Computed values

Bi2SnSe4 (R-3m) / r2SCAN+rVV10 / energy barrier for interlayer sliding 2.63 meV/Å²
AlB<sub>2</sub>(10-11) grown on orthorhombic BaTiO<sub>3</sub>(100) / r2SCAN+rVV10 (remark: this method failed a lab check: work of separation) / interface separation energy 1.49 J m⁻²
2-manganese tetraphosphide, Vac<sub>Mn</sub> / r2SCAN with HSE06 band edges (remark: further charges may be stable) / E<sub>ZPL</sub> (hole capture, initial charge -2) 1.04 eV / E<sub>rel</sub> (h⁺ capture at q = -2) 0.16 eV / average phonon energy for hole capture in charge state -2 38 meV / lower bound on the Huang–Rhys factor S for hole capture in charge state -2 4.2 / classical barrier for nonradiative hole capture in charge state -2 1.24 eV / emission maximum assuming radiative hole capture by a center of charge -2 0.88 eV
Ba<sub>2</sub>Pt<sub>4</sub>ZnGa<sub>3</sub> (P-4m2, no. 115) / r2SCAN / unscreened Drude ħω_p 4.73 eV / minimum unscreened plasma energy over polarizations 3.31 eV / lowest plasmon frequency 11.98 eV / Q<sub>LSP</sub> (−ε′/ε″) at 633 nm 0.41 / α<sub>s</sub> (opaque sample) 38 % / luminous transmittance T<sub>lum</sub> for a 10 nm thin film 35 %